- 1T-SnSe2 [P-3m1]: MPB, on r²SCAN with the gap of HSE06 (remark: the shortest wavelength that was tried) lower wavelength bound of a waveguide's anomalous-dispersion regime 1244 nm